Calculated properties

We ran rVV10 on trigonal Sn₂TaS₃Te₃ (P3m1, no. 156) and found that its conventional cell volume is 239.6 Å³, its number of atoms in the cell is 9 and its volume per atom is 26.62 Å³.

We ran r2SCAN on tetragonal Ir₄PtAl₅ (P4/mmm, no. 123) and found that its unit cell volume is 136.6 Å³ and its number of atoms in the cell is 10.

When cubic Cr₂Rh (Fd3̄m, no. 227) is calculated with HISS, the unit cell volume (24 atoms) is 282.8 Å³.

When triclinic (HF)₄(NF₃) (P1, no. 1) is calculated with optB86b-vdW, the unit cell volume is 142.7 Å³ and the number of formula units Z is 1.

When tetragonal Ta₂Te (P4/nmm, no. 129) is calculated with r2SCAN+rVV10, the unit cell volume is 129.2 Å³ and the number of atoms in the cell is 6.

We ran HSE12s on tetragonal Li₃InMn₄Sn₄ (I4mm, no. 107) and found that its unit-cell volume (24 atoms) is 547.3 Å³.

We ran HSE06 on cubic Sr₈RuIr₃ (Pm3̄m, no. 221) and found that its cell volume V (Z = 1) is 380.0 Å³.

We ran r2SCAN on tetragonal ZrPd₂Cu (I4/mmm, no. 139) and found that its cell volume V (Z = 2) is 124.0 Å³.